First-principles data

[r²SCAN+U] MgMoF6 (space group No. 148): isochoric heat capacity (50 K) = 30.4 J/(mol K), isochoric heat capacity (100 K) = 80.0 J/(mol K), isochoric heat capacity (200 K) = 138.4 J/(mol K), isochoric heat capacity (298 K) = 164.8 J/(mol K), isochoric heat capacity (600 K) = 189.6 J/(mol K), isochoric heat capacity (1000 K) = 196.0 J/(mol K)
[r2SCAN meta-GGA] Ba3In(BO3)3 (space group No. 148): isochoric heat capacity (50 K) = 61 J/(mol K), isochoric heat capacity (100 K) = 142 J/(mol K), isochoric heat capacity (200 K) = 229 J/(mol K), isochoric heat capacity (298 K) = 277 J/(mol K), isochoric heat capacity (600 K) = 347 J/(mol K), isochoric heat capacity (1000 K) = 378 J/(mol K)
[r2SCAN meta-GGA] stannite-type Cu2HgSnSe4: isochoric heat capacity (50 K) = 86.4 J/(mol K), isochoric heat capacity (100 K) = 148.0 J/(mol K), isochoric heat capacity (200 K) = 183.2 J/(mol K), isochoric heat capacity (298 K) = 192.0 J/(mol K), isochoric heat capacity (600 K) = 197.6 J/(mol K), isochoric heat capacity (1000 K) = 199.2 J/(mol K)
[r²SCAN+U+rVV10] Mn3In2F8 (space group No. 12): isochoric heat capacity (50 K) = 88 J/(mol K), isochoric heat capacity (100 K) = 173 J/(mol K), isochoric heat capacity (200 K) = 263 J/(mol K), isochoric heat capacity (298 K) = 292 J/(mol K), isochoric heat capacity (600 K) = 316 J/(mol K), isochoric heat capacity (1000 K) = 321 J/(mol K)
[r2SCAN meta-GGA] gamma-Ni: isochoric heat capacity (50 K) = 3.4 J/(mol K), isochoric heat capacity (100 K) = 12.6 J/(mol K), isochoric heat capacity (200 K) = 20.6 J/(mol K), isochoric heat capacity (298 K) = 22.8 J/(mol K), isochoric heat capacity (600 K) = 24.4 J/(mol K), isochoric heat capacity (1000 K) = 24.7 J/(mol K); vs experiment: heat capacity 26.1 J/(mol K) (fcc, 293 K)
[r²SCAN+rVV10] rock-salt BaTe: isochoric heat capacity (50 K) = 32.0 J/(mol K), isochoric heat capacity (100 K) = 44.2 J/(mol K), isochoric heat capacity (200 K) = 48.4 J/(mol K), isochoric heat capacity (298 K) = 49.2 J/(mol K), isochoric heat capacity (600 K) = 49.8 J/(mol K), isochoric heat capacity (1000 K) = 49.8 J/(mol K)
[r2SCAN meta-GGA] RbLiTeO3·2H2O (space group No. 1): isochoric heat capacity (50 K) = 55 J/(mol K), isochoric heat capacity (100 K) = 97 J/(mol K), isochoric heat capacity (200 K) = 148 J/(mol K), isochoric heat capacity (298 K) = 181 J/(mol K), isochoric heat capacity (600 K) = 230 J/(mol K), isochoric heat capacity (1000 K) = 257 J/(mol K)
[r2SCAN meta-GGA] BaCr4S7 (space group No. 14): isochoric heat capacity (50 K) = 54 J/(mol K), isochoric heat capacity (100 K) = 139 J/(mol K), isochoric heat capacity (200 K) = 235 J/(mol K), isochoric heat capacity (298 K) = 266 J/(mol K), isochoric heat capacity (600 K) = 290 J/(mol K), isochoric heat capacity (1000 K) = 296 J/(mol K)
[r2SCAN meta-GGA] Th2O(PO4)2 (space group Cmce): isochoric heat capacity (50 K) = 51 J/(mol K), isochoric heat capacity (100 K) = 114 J/(mol K), isochoric heat capacity (200 K) = 183 J/(mol K), isochoric heat capacity (298 K) = 225 J/(mol K), isochoric heat capacity (600 K) = 286 J/(mol K), isochoric heat capacity (1000 K) = 308 J/(mol K)
[r2SCAN meta-GGA] LaScGe (space group No. 139): isochoric heat capacity (50 K) = 28.5 J/(mol K), isochoric heat capacity (100 K) = 55.2 J/(mol K), isochoric heat capacity (200 K) = 69.0 J/(mol K), isochoric heat capacity (298 K) = 72.0 J/(mol K), isochoric heat capacity (600 K) = 74.1 J/(mol K), isochoric heat capacity (1000 K) = 74.7 J/(mol K)
[r²SCAN+rVV10] KZnAs (space group No. 187): isochoric heat capacity (50 K) = 29.7 J/(mol K), isochoric heat capacity (100 K) = 54.0 J/(mol K), isochoric heat capacity (200 K) = 68.1 J/(mol K), isochoric heat capacity (298 K) = 71.7 J/(mol K), isochoric heat capacity (600 K) = 74.1 J/(mol K), isochoric heat capacity (1000 K) = 74.4 J/(mol K)
[r²SCAN+U] Ba4CeMn3O12 (space group No. 166): isochoric heat capacity (50 K) = 88 J/(mol K), isochoric heat capacity (100 K) = 192 J/(mol K), isochoric heat capacity (200 K) = 330 J/(mol K), isochoric heat capacity (298 K) = 400 J/(mol K), isochoric heat capacity (600 K) = 470 J/(mol K), isochoric heat capacity (1000 K) = 488 J/(mol K)